Calculated properties

1. AlInSb2 in #122, evaluated at temperature T = 300 K: r²SCAN+rVV10 cubic anharmonic force as a percentage of the harmonic force at classical thermal displacements 18, percentage contribution of four-phonon processes to the scattering of heat-carrying phonons 15, percentage contribution of tunneling to thermal conductivity 1
2. HPtZr in #129: r²SCAN mean atoms-in-molecules (AIM) basin volume for Zr 12.4 Å^3, mean atoms-in-molecules (AIM) basin volume for Pt 21.4 Å^3, mean atoms-in-molecules (AIM) basin volume for H 6.3 Å^3
3. zircon (ZrSiO4): r²SCAN (remark: of the electrons alone, at long wavelengths) birefringence δ 0.0511 [experimental value: size of the birefringence = 0.06 (zircon, single crystal, high zircon (non-metamict))]
4. In2Ga2P3As in P-4m2: HSE lowest Γ-point phonon frequency excluding acoustic modes (imaginary reported as negative) 54.23 cm^-1
5. Co5MgY12 in #71: r²SCAN Y 4d orbital occupancy per atom 2.1, Y 4d-band center vs. EF (occupied states) -1.37 eV, Co 3d orbital occupancy per atom 7.9, Co 3d-band center vs. EF (occupied states) -1.91 eV
6. CoSc6Te2 in #189: r²SCAN magnetic moment per atom 0.00 Bohr magnetons per atom
7. C20H40Cl2CoN8O6 in #2: r²SCAN+rVV10 density ρ 1.47 g/cm3
8. TaVO5 in Pnma: r²SCAN+U formation energy -2.79 eV/atom